Pb4SnS4Se (R3m)
functional: DFT (r2SCAN)
remark: without LO-TO splitting
highest optical phonon frequency at Γ: 235 cm^-1

CaLaNi<sub>4</sub> (F-43m, #216)
functional: DFT (r2SCAN)
Ca 3d PDOS at E<sub>F</sub> (states/eV/Ca atom): 0.21
La 5d PDOS at E<sub>F</sub> (states/eV/La atom): 0.55
La 4f PDOS at E<sub>F</sub> (states/eV/La atom): 0.058
Ni 3d PDOS at E<sub>F</sub> (states/eV/Ni atom): 0.92

β-Si<sub>3</sub>N<sub>4</sub>, diffusion of interstitial palladium, q=0
functional: RPA+ on HSE06's orbitals
remark: this method missed its lab check
barrier height for migration in the [0 0 1] direction: 0.23 eV

InSbS4 (P2/m), (011) surface, ending in half a plane of Sb over 2 S, from the bulk band edges
functional: r²SCAN+rVV10
conduction band minimum below the vacuum level: 5.27 eV

AgTiO(PO4) (Pnna), no spin
functional: r²SCAN+rVV10
formation energy: -2.39 eV/atom

NbCoAl (P-62m, #189)
functional: DFT (r2SCAN)
saturation magnetization: 0.28 T
spin polarization ratio at the Fermi level: 26 %

zinc-blende CuBr
functional: revPBE+D3
unit-cell edge length a: 5.600 angstrom
experiment: a = 5.69 Å (γ, 298 K)

Y2Mg3In (Fmmm)
functional: DFT (r2SCAN)
volume dependence of the magnetic moment, ∂ln m/∂ln V: 0.53
bulk modulus under hydrostatic loading: 48.1 GPa

Zr<sub>6</sub>RuIn (R-3, #148)
functional: DFT (r2SCAN)
ε<sub>1</sub> at 633 nm: -0.96
optical dielectric constant (imaginary part, 633 nm): 25

IrAsS (Pca21)
functional: DFT (PBEsol)
lowest q = 0 optical phonon frequency ν<sub>opt</sub> (minus sign if imaginary): 126.9 cm^-1
mean electronic dielectric constant ε<sub>∞</sub>: 15.34
mean phonon thermal conductivity κ<sub>ph</sub> at a temperature of 300 K: 38.98 W/m-K
average κ<sub>L</sub> at 300 K (isotopically pure): 39.46 W/m-K
polarization-averaged long-wavelength refractive index: 3.917

Cu3AsSeS3 (Cm)
functional: DFT (r2SCAN)
crystallographic density D<sub>x</sub>: 4.84 g cm⁻³
energy relative to the most stable decomposition products: 33 meV atom⁻¹
cohesive energy per atom: 3.50 eV/atom

Ho<sub>6</sub>MnBi<sub>2</sub> (P-62m, #189)
functional: r²SCAN+rVV10
C<sub>11</sub>: 110 GPa
C<sub>12</sub>: 42.0 GPa
C<sub>13</sub>: 40.6 GPa
C<sub>33</sub>: 79.6 GPa
C<sub>44</sub>: 46.5 GPa

(11-20) Cs<sub>3</sub>As<sub>5</sub>O<sub>9</sub> surface (P31m, #157), terminated by 2 Cs, with 2 O beneath, from the bulk band edges
functional: DFT (r2SCAN)
surface ionization potential: 4.28 eV

24R-SiC (R3m)
functional: r²SCAN shifted to the HSE06 gap
energy at which direct absorption first reaches 1 per micrometre: 4.44 eV
computed excess of the optical onset over the energy gap: 1.84 eV
energy at which direct absorption first reaches 10 per micrometre: 5.71 eV
α at 589 nm (direct transitions only): 0.00 per μm
maximum theoretical PV efficiency for a 0.5-micrometer-thick absorber (direct absorption only): 0.0 %

ilmenite-type CaSnO<sub>3</sub>, neutral oxygen monovacancy, O-rich
functional: DFT (r2SCAN)
ΔE<sub>f</sub>: 4.76 eV

La<sub>2</sub>CoC<sub>4</sub> (Ibam, #72)
functional: DFT (r2SCAN)
Co quadrupolar coupling magnitude: 49.9 MHz
highest Co NQR frequency: 10.5 MHz

Ba<sub>2</sub>NiCoN<sub>2</sub> (Pmmm, #47)
functional: DFT (r2SCAN)
volume dependence of the magnetic moment, ∂ln m/∂ln V: 0.84
bulk modulus under hydrostatic loading: 91.1 GPa

V4AuC2S (P-6m2)
functional: r²SCAN+D3(BJ)
formation energy: -0.70 eV/atom

Pb<sub>2</sub>Sn<sub>6</sub>Se<sub>7</sub>S (Cm, #8), +1% biaxial strain in the (010) plane
functional: optPBE-vdW
computed VBM–CBM gap: 0.50 eV

NbRh2Ir (P4/mmm)
functional: DFT (r2SCAN)
small-sphere absorption in water over the 400–700 nm range: 5.7 μm²/μm³
small-sphere absorption in water over the 700–1350 nm range: 2.7 μm²/μm³

Ti<sub>4</sub>Nb<sub>3</sub>Pd (Pmmm, #47)
functional: DFT (r2SCAN)
Ti 3d orbital occupancy per atom: 2.8
barycentre of the filled part of the Ti 3d band referenced to the Fermi energy: -1.35 eV
Nb 4d orbital occupancy per atom: 4.5
barycentre of the filled part of the Nb 4d band referenced to the Fermi energy: -1.56 eV
Pd 4d orbital occupancy per atom: 9.2
barycentre of the filled part of the Pd 4d band referenced to the Fermi energy: -3.97 eV

MgFe<sub>2</sub>Cr<sub>3</sub>O<sub>8</sub> (Cm, #8)
functional: r²SCAN+U
C<sub>46</sub>: 23.1 GPa

NaCl-type CaSe, native selenium interstitial
functional: hybrid DFT (HSE06)
(+1/0) CTL above the VBM: 0.26 eV
(+1/0) CTL below the CBM: 2.70 eV

a-Y<sub>2</sub>O<sub>3</sub>–HfO<sub>2</sub>–Ta<sub>2</sub>O<sub>5</sub> (38.3 mol% Y<sub>2</sub>O<sub>3</sub>, 43.8 mol% HfO<sub>2</sub>, 18 mol% Ta<sub>2</sub>O<sub>5</sub>)
functional: r²SCAN+rVV10
remark: a learned potential made the glass
optical relative permittivity ε<sub>opt</sub>: 4.15
zero-frequency dielectric constant: 20.6